Calculated properties

Al3Ga3P4As2 [P3m1] by r²SCAN -> electron effective mass 0.36 m_e
SrCa3Se4 [P4/mmm] by r2SCAN+rVV10 -> mean phonon frequency (Sr) 133 cm-1, mean phonon frequency (Ca) 168 cm-1, mean phonon frequency (Se) 128 cm-1
CaIn2SnO6 [R3] by r²SCAN -> lowest optical phonon at the zone centre (negative if imaginary) 135.3 cm⁻¹
Sr3Te2S [I4/mmm], Li on Sr's site, site 2a at 0 0 0, in the growth that favours it most by r2SCAN+rVV10 with HSE06 band edges (remark: further charges may be stable) -> formation energy with Fermi level in mid gap 0.22 eV